{"compound": "cubic LiPmPtSn", "space_group": "#216", "method": "r2SCAN meta-GGA", "formation energy from the elements [eV/atom]": -0.96}
{"compound": "triclinic C34H22N6O14Zn4", "space_group": "#2", "method": "r²SCAN+rVV10", "formation energy from the elements [eV/atom]": -0.41}
{"compound": "trigonal Co4Al4GaGe", "space_group": "#164", "system": "2 + 2 superlattice", "method": "r2SCAN meta-GGA", "formation energy from the elements [eV/atom]": -0.33}
{"compound": "Lu2Rh5B4", "space_group": "Fmmm", "method": "r²SCAN+SOC", "formation energy from the elements [eV/atom]": -0.76}
{"compound": "K2ReI2Br4", "space_group": "C2/m", "method": "r²SCAN+rVV10", "formation energy from the elements [eV/atom]": -1.04}
{"compound": "trigonal TiV8Mo3", "space_group": "#156", "method": "r2SCAN meta-GGA", "formation energy from the elements [eV/atom]": -0.01}
{"compound": "SeO2", "space_group": "I41/amd", "method": "PBEsol+D3(BJ)", "remark": "doubtful: it includes the strain energy of another functional's geometry", "formation energy from the elements [eV/atom]": -0.39, "lab value": "SeO2 (P42/mbc): formation enthalpy -225 kJ/mol (298 K)"}
{"compound": "type-I clathrate Ba4Au3Si20", "method": "r2SCAN meta-GGA", "formation energy from the elements [eV/atom]": -0.33}
{"compound": "orthorhombic Ag5Au3Si2", "space_group": "#74", "method": "r2SCAN meta-GGA", "formation energy from the elements [eV/atom]": -0.03}
{"compound": "NiRh4Bi5", "space_group": "Cmmm", "method": "r²SCAN+rVV10", "formation energy from the elements [eV/atom]": 0.00}
{"compound": "monoclinic Ga3AlN2As2", "space_group": "#6", "method": "DFT-LDA", "remark": "doubtful: it includes the strain energy of another functional's geometry", "formation energy from the elements [eV/atom]": -0.39}
{"compound": "orthorhombic Tl2Cu2GeTe4", "space_group": "#72", "method": "r2SCAN meta-GGA", "formation energy from the elements [eV/atom]": -0.17}
{"compound": "PtAg2Au5", "space_group": "Pbam", "method": "r2SCAN meta-GGA", "formation energy from the elements [eV/atom]": -0.05}
{"compound": "cubic VCo2Zn", "space_group": "#225", "method": "r2SCAN meta-GGA", "formation energy from the elements [eV/atom]": -0.15}
{"compound": "orthorhombic Ho4BiS2", "space_group": "#63", "method": "r2SCAN meta-GGA", "formation energy from the elements [eV/atom]": -1.61}
{"compound": "tetragonal PdCuGa2", "space_group": "#123", "method": "r2SCAN meta-GGA", "formation energy from the elements [eV/atom]": -0.29}